crystal; space group; theory; remark; net moment [μB/formula unit]
Cs2CuF4 (cesium copper fluoride); #139; HSE06; other calculations of this phase find no net moment; 1.00
intermetallic SrPd; #221; r2SCAN; -; 0.00